{"compound": "Fe2IrBe", "space_group": "Imma", "method": "r2SCAN with spin-orbit coupling, self-consistent", "self-consistent anisotropy constant K in r2SCAN [MJ/m³]": 0.64, "self-consistent anisotropy energy per magnetic atom in r2SCAN [meV]": 0.089}
{"compound": "CoCr3Te6", "space_group": "P-31c, trigonal", "method": "r2SCAN with spin-orbit coupling, self-consistent", "self-consistent anisotropy constant K in r2SCAN [MJ/m³]": 2.47, "self-consistent anisotropy energy per magnetic atom in r2SCAN [meV]": 0.938}
{"compound": "FeCoPd2Pt2", "space_group": "Amm2, orthorhombic", "method": "r2SCAN with spin-orbit coupling, self-consistent", "self-consistent anisotropy constant K in r2SCAN [MJ/m³]": 2.21, "self-consistent anisotropy energy per magnetic atom in r2SCAN [meV]": 0.583}